crystal; symmetry; method; colour CIELAB (L*); colour CIELAB (a*); colour CIELAB (b*); colour CIELAB (C*)
Ca2Ag3GaSn4; P-4m2; r2SCAN; 80; -1; 1; 2
cubic SrCaAgAu; F4̄3m; r2SCAN; 71; -2; -11; 11